When Bi2MnO4 in P42/mbc is calculated with HSE06, the calculated minimum direct energy gap is 1.78 eV and the calculated band-gap energy (incl. SOC) is 1.79 eV.
We ran r²SCAN+rVV10 on Ac4SeS5 in Immm and found that its E_above_hull is 112 meV per atom, its crystal binding energy relative to isolated atoms is 5.76 eV per atom, its D_calc is 5.99 g/cm^3 and its SOC-corrected formation energy is -2.416 eV per atom.
Measurements on C (diamond, Fd-3m) find a shear modulus of 535 GPa (isotropic average) and a Young's modulus of 1140 GPa. When C in Immm is calculated with r²SCAN+rVV10, the shear modulus μ is 36 GPa and the tensile modulus is 86 GPa.
When ITO glass (In:Sn = 89:11) is calculated with r2SCAN (remark: a learned potential made the glass), the DC dielectric constant is 15.644.
When cristobalite-like GeSe2 in I-42d is calculated with r2SCAN, the NLO coefficient d_powder is 49.2 pm/V, the largest second-harmonic generation d coefficient for all-parallel polarisations is 67.3 pm/V and the Miller's ratio is 0.236 pm/V.
When V12GaSi3 in Pmmm is calculated with r2SCAN, the μ_0M is 0.22 T and the spin polarization ratio at the Fermi level is -40 %.
We ran HSE06 + spin-orbit coupling on MoAlB MAB phase and found that its Seebeck coefficient S_c of the undoped material at 300 K is -11 μV K⁻¹, its Seebeck coefficient S_c of the undoped material at 600 K is -16 μV K⁻¹ and its Seebeck coefficient S_c of the undoped material at 900 K is -18 μV K⁻¹.
We ran r2SCAN on Pt4Cu3 in C2/m and found that its electron occupation of the 5d subshell per platinum atom is 9.1, its platinum 5d band centre (filled states only, Fermi level at zero) is -3.24 eV, its electron occupation of the 3d subshell per copper atom is 9.7 and its copper 3d band centre (filled states only, Fermi level at zero) is -2.41 eV.
We ran r2SCAN on LaNbGa in P4/nmm and found that its C11 is 88.4 GPa, its C12 is 76.2 GPa, its C13 is 23.8 GPa, its C33 is 53.4 GPa, its C44 is 20.4 GPa and its C66 is 53.1 GPa.
We ran r²SCAN + spin-orbit coupling on hole transport in BaSr2(PO4)2 in R-3m and found that its maximum PF/τ at 300 K is 21 ×10¹⁰ W/(m K² s), its maximum PF/τ at 600 K is 25 ×10¹⁰ W/(m K² s) and its maximum PF/τ at 900 K is 24 ×10¹⁰ W/(m K² s).
When V3C2As in P63/mmc is calculated with r2SCAN, the volume-normalized absorption cross section of a small nanosphere in water (400–700 nm) is 16 μm²/μm³ and the volume-normalized absorption cross section of a small nanosphere in water (700–1350 nm) is 4.1 μm²/μm³.
We ran r²SCAN+rVV10 and HSE06 on C14H8CuF4N4O4 in P-1 and found that its strongest infrared line wavenumber is 3278 cm⁻¹, its intensity of the strongest infrared line is 3232 km/mol, its total infrared absorption intensity is 11747 km/mol and its highest polar longitudinal optical phonon frequency is 3312 cm⁻¹.
When GdV(PO4)2 in C2 (for T = 300 K) is calculated with r²SCAN+U, the cubic anharmonicity of the forces at classical thermal amplitudes as a percentage of the harmonic term is 13, the four-phonon scattering as a percentage of all scattering of heat-carrying phonons is 7 and the percentage of lattice thermal conductivity from wave-like tunnelling is 9.
We ran PET-OMAD-S (machine-learned potential) on AlGaTe3 in Pmm2 (remark: without LO-TO splitting) and found that its top zone-centre optical mode is 357 cm⁻¹.
We ran PBEsol on TaCoNiCu in Pmmm and found that its transverse acoustic velocity v_T in polycrystalline form is 1.841 km s⁻¹ and its Debye temperature Θ_D from the average sound velocity is 270.3 K.
We ran r²SCAN+U+rVV10 shifted to the HSE06 gap on RbMoCl6 in C2/c and found that its refractive index for 589 nm light polarised parallel to the c-axis is 2.62, its index of refraction along b at a wavelength of 589 nm is 2.72 and its RI (589 nm, ⊥ bc plane) is 3.00.